formula	space group	method	result
Al2 Ca2 Cu1 O12 Sb2 Zn1	P42/n	r²SCAN	unit cell volume 413.6 Å³; number of atoms in the cell 40
Mo1 Ta1	P4mm	EAM (force field)	conventional cell volume (Z = 3) 100.2 Å³
Ba2 Cu1 F2 O2	I4/mmm	SevenNet-l3i5 (machine-learned potential)	volume of the unit cell 231.8 Å³; number of formula units Z 2
C8H18As2O4	C2/m	r2SCAN+D3(BJ)	volume of the conventional unit cell (64 atoms) 668.8 Å³; volume per atom 10.45 Å³
B1 yttrium(III) nitride	-	r²SCAN	conventional cell volume 117.4 Å³; number of formula units Z 4
ordered Ta0.5Nb0.5P	P-6m2	GGA-PBEsol	conventional cell volume 62.21 Å³; number of atoms in the cell 4
La2Fe14B	P42/mnm	r²SCAN	volume of the conventional unit cell 956.8 Å³; number of formula units Z 4
MnCoNiAl	F-43m	PET-OMat-S (machine-learned potential)	unit-cell volume 189.9 Å³; number of formula units Z 4; volume per atom 11.87 Å³